DFT results

## ThNF (space group R-3m, rhombohedral)
DFT-r2SCAN results
unit cell volume (hexagonal axes, Z = 6): 282.8 Å³

## Li3Ga(BO3)2 (space group P-1, triclinic)
DFT-r2SCAN results
unit cell volume (Z = 2): 232.6 Å³
volume per atom: 9.690 Å³

## CaHgGe (space group P4/nmm)
DFT-PBEsol results
unit cell volume (6 atoms): 140.2 Å³
volume per atom: 23.36 Å³

## Na2LiSe3 (space group Cm)
DFT-PBEsol results
unit cell volume (Z = 4): 588.5 Å³

## Ca3Mn2FeO9 (space group P3m1)
DFT-r2SCAN results
unit cell volume (Z = 1): 157.4 Å³

## zinc-blende CdTe
WC results
unit cell volume (8 atoms): 275.2 Å³

## Zn6SeS2Te3 (space group P31m)
DFT-r2SCAN results
unit cell volume: 294.0 Å³
number of atoms in the cell: 12
volume per atom: 24.50 Å³

## Ag4In2Ga5 (space group Immm, orthorhombic)
DFT-r2SCAN results
unit cell volume: 424.4 Å³
number of atoms in the cell: 22

## InAlN2 (space group R3m, rhombohedral)
DFT-PBEsol results
unit cell volume (hexagonal axes): 154.7 Å³
number of formula units Z: 3
volume per atom: 12.89 Å³

## Bi2CuO3(SO4) (space group C2/c, monoclinic)
DFT-r2SCAN results
unit cell volume: 1202 Å³
number of formula units Z: 8

## C8H12CuN6O6 (space group P-1, triclinic)
r2SCAN+rVV10 results
unit cell volume: 315.2 Å³
number of atoms in the cell: 33

## half-Heusler HfNiSi
DFT-PBE results
unit cell volume: 193.5 Å³
number of formula units Z: 4